DFT results

formula & space group & method & result \\
\hline
La & Im-3m & r2SCAN+rVV10 & cell volume (2 atoms) 74.93 Å³ \\
Nb₂Ti₃N₅ & Immm, No. 71 & r2SCAN & cell volume 200.5 Å³; number of atoms in the cell 20 \\